Task: estimate the r²SCAN+rVV10 result for Hf<sub>0.48</sub>Zr<sub>0.31</sub>Al<sub>0.21</sub>O<sub>x</sub>N<sub>y</sub> glass (N/(N+O) = 0.07) (remark: a learned potential made the glass).
Answer: 300 K min. thermal conductivity (Cahill-Pohl) 0.99 W/(m·K), high-T Cahill-Watson-Pohl minimum thermal conductivity 1.1 W/(m·K), longitudinal acoustic velocity 5.28 km s⁻¹ and transverse sound speed c<sub>T</sub> 2.68 km s⁻¹

Q: What does r²SCAN+rVV10 give for amorphous C80Si20 at 2.629 g/cm³ (remark: a learned potential made the glass)?
A: The 300 K min. thermal conductivity (Cahill-Pohl) is 1.7 W/(m·K), the high-T Cahill-Watson-Pohl minimum thermal conductivity is 3.0 W/(m·K), the longitudinal acoustic velocity is 11.2 km s⁻¹ and the transverse sound speed c<sub>T</sub> is 6.51 km s⁻¹.

Task: estimate the r²SCAN+rVV10 result for Se<sub>59</sub>Si<sub>41</sub> glass (remark: a learned potential made the glass; its conductivities tend to be high).
Answer: 300 K min. thermal conductivity (Cahill-Pohl) 0.33 W/(m·K), high-T Cahill-Watson-Pohl minimum thermal conductivity 0.33 W/(m·K), longitudinal acoustic velocity 2.73 km s⁻¹ and transverse sound speed c<sub>T</sub> 1.51 km s⁻¹

Task: estimate the r²SCAN+rVV10 result for Si<sub>0.58</sub>Al<sub>0.33</sub>Sr<sub>0.09</sub>O<sub>1.745</sub> glass (remark: a learned potential made the glass).
Answer: 300 K min. thermal conductivity (Cahill-Pohl) 1.1 W/(m·K), high-T Cahill-Watson-Pohl minimum thermal conductivity 1.3 W/(m·K), longitudinal acoustic velocity 6.00 km s⁻¹ and transverse sound speed c<sub>T</sub> 3.56 km s⁻¹

Task: estimate the r²SCAN+rVV10 result for Ge<sub>11</sub>Sb<sub>25</sub>Se<sub>64</sub> glass (remark: a learned potential made the glass; its conductivities tend to be high).
Answer: 300 K min. thermal conductivity (Cahill-Pohl) 0.25 W/(m·K), high-T Cahill-Watson-Pohl minimum thermal conductivity 0.26 W/(m·K), longitudinal acoustic velocity 2.20 km s⁻¹ and transverse sound speed c<sub>T</sub> 1.17 km s⁻¹

Task: estimate the r²SCAN+rVV10 result for S<sub>31</sub>Sb<sub>25</sub>Se<sub>44</sub> glass (remark: a learned potential made the glass; its conductivities tend to be high).
Answer: 300 K min. thermal conductivity (Cahill-Pohl) 0.28 W/(m·K), high-T Cahill-Watson-Pohl minimum thermal conductivity 0.28 W/(m·K), longitudinal acoustic velocity 2.32 km s⁻¹ and transverse sound speed c<sub>T</sub> 1.24 km s⁻¹

Q: What does r²SCAN+rVV10 give for As<sub>41</sub>Ge<sub>24</sub>Se<sub>8</sub>Te<sub>27</sub> glass (remark: a learned potential made the glass; its conductivities tend to be high)?
A: The 300 K min. thermal conductivity (Cahill-Pohl) is 0.31 W/(m·K), the high-T Cahill-Watson-Pohl minimum thermal conductivity is 0.32 W/(m·K), the longitudinal acoustic velocity is 2.58 km s⁻¹ and the transverse sound speed c<sub>T</sub> is 1.43 km s⁻¹.

Q: What does r²SCAN+rVV10 give for amorphous Zn58Sn31Mg11 oxide (remark: a learned potential made the glass)?
A: The 300 K min. thermal conductivity (Cahill-Pohl) is 0.98 W/(m·K), the high-T Cahill-Watson-Pohl minimum thermal conductivity is 1.1 W/(m·K), the longitudinal acoustic velocity is 5.36 km s⁻¹ and the transverse sound speed c<sub>T</sub> is 2.64 km s⁻¹.

Q: What does r²SCAN+rVV10 give for amorphous Ge50Si11Sb9S30 (remark: a learned potential made the glass; its conductivities tend to be high)?
A: The 300 K min. thermal conductivity (Cahill-Pohl) is 0.50 W/(m·K), the high-T Cahill-Watson-Pohl minimum thermal conductivity is 0.52 W/(m·K), the longitudinal acoustic velocity is 3.71 km s⁻¹ and the transverse sound speed c<sub>T</sub> is 2.13 km s⁻¹.

Q: What does r²SCAN+rVV10 give for Zr<sub>0.77</sub>Al<sub>0.23</sub>O<sub>x</sub>N<sub>y</sub> glass (N/(N+O) = 0.28) (remark: a learned potential made the glass)?
A: The 300 K min. thermal conductivity (Cahill-Pohl) is 1.1 W/(m·K), the high-T Cahill-Watson-Pohl minimum thermal conductivity is 1.3 W/(m·K), the longitudinal acoustic velocity is 6.21 km s⁻¹ and the transverse sound speed c<sub>T</sub> is 3.29 km s⁻¹.

Q: What does r²SCAN+rVV10 give for Ga<sub>0.45</sub>In<sub>0.45</sub>Zn<sub>0.1</sub>O<sub>1.45</sub> glass (remark: a learned potential made the glass)?
A: The 300 K min. thermal conductivity (Cahill-Pohl) is 0.98 W/(m·K), the high-T Cahill-Watson-Pohl minimum thermal conductivity is 1.1 W/(m·K), the longitudinal acoustic velocity is 5.24 km s⁻¹ and the transverse sound speed c<sub>T</sub> is 2.67 km s⁻¹.

Q: What does r²SCAN+rVV10 give for amorphous Sb23Ge10Se67 (remark: a learned potential made the glass; its conductivities tend to be high)?
A: The 300 K min. thermal conductivity (Cahill-Pohl) is 0.26 W/(m·K), the high-T Cahill-Watson-Pohl minimum thermal conductivity is 0.26 W/(m·K), the longitudinal acoustic velocity is 2.23 km s⁻¹ and the transverse sound speed c<sub>T</sub> is 1.20 km s⁻¹.